Calculated properties

According to PBEsol, Zr3PtPdNiAl3 in P-62m has a unit cell volume (Z = 2) of 302.3 Å³.